Compound & Space group & Case & Functional & Remark & Result \\
\hline
Al3 Au1 Mg3 Si2 & P$\bar{6}$2m, no. 189 & - & r2SCAN & - & gold 5d occupation number per atom 9.6; normalized first moment of the occupied Au 5d projected density of states about E$_F$ -6.50 eV; aluminum 3p occupation number per atom 2.6; normalized first moment of the occupied Al 3p projected density of states about E$_F$ -4.50 eV; silicon 3p occupation number per atom 3.7; normalized first moment of the occupied Si 3p projected density of states about E$_F$ -3.40 eV \\
ZrSn2O6 & P-31m & - & r2SCAN shifted to the HSE06 gap & - & ordinary index n$_o$ at 589 nm (E ⊥ c) 2.04; index of refraction along c at a wavelength of 589 nm 1.99 \\
B6 P1 & R$\bar{3}$m, no. 166 & S replacing P, at the chemical potential limit most favorable to the defect & r2SCAN with HSE06 band edges & - & formation energy with the Fermi level at midgap 1.11 eV \\
ullmannite-type IrBiSe & - & uniaxial strain ∥ [111]: +1.6%, transverse dimensions constant & HSE06 & - & mean nearest-neighbour (NN) spacing 2.604 Å; min. Se–1NN distance 2.551 Å; longest center-to-vertex distance in the Se coordination polyhedron 2.748 Å \\
HfO2 & Pca21 & F on O's site next to a vacancy of Hf & r2SCAN & F_O–v_Hf(-5) may not be converged; F_O–v_Hf can rearrange into a lower defect & (3-/5-) transition level above the valence band 5.24 eV \\
Ni1 O6 Sr4 & R$\bar{3}$c, no. 167 & (10$\bar{1}$1) facet, top layer half a plane of Ni, then O & r2SCAN+U & - & surface energy σ 1.37 J/m^2 \\
Pt1 S8 Sn1 V2 & P2/m, no. 10 & - & LDA & - & net spin moment 0.15 μB/atom \\
C2 Sc3 Se2 Ti1 & P3m1, no. 156 & - & r2SCAN & - & scandium 3d occupation number per atom 1.8; titanium 3d occupation number per atom 2.7; normalized first moment of the occupied Ti 3d projected density of states about E$_F$ -2.92 eV; carbon 2p occupation number per atom 3.5; normalized first moment of the occupied C 2p projected density of states about E$_F$ -2.47 eV; selenium 4p occupation number per atom 4.7 \\
orthorhombic Y$_2$TiO$_5$ & Pnma, no. 62 & - & derived from HSE06, and from the study of self-trapping (r2SCAN, with the carrier's self-interaction removed), with any spin-orbit correction & - & computed separation of the self-trapped hole level from the CBM (any SOC correction included in the gap) 3.34 eV \\
LaGaO$_3$(100) [Pnma] on a BaTiO$_3$(010) [Amm2] substrate & - & - & r2SCAN+rVV10 & - & ideal work of separation 2.91 J/m^2; shortest interfacial contact distance 2.01 Å; interface dipole potential 0.251 eV \\
Bi1 Ir1 O8 Zn2 & Cmmm, no. 65 & - & r2SCAN & - & C44 72.0 GPa; C55 49.5 GPa; C66 23.7 GPa \\
Al2 Ca1 Pt2 & I4/mmm, no. 139 & - & r2SCAN & - & real part of the relative permittivity at 633 nm -16; imaginary part of the dielectric function at 633 nm 13 \\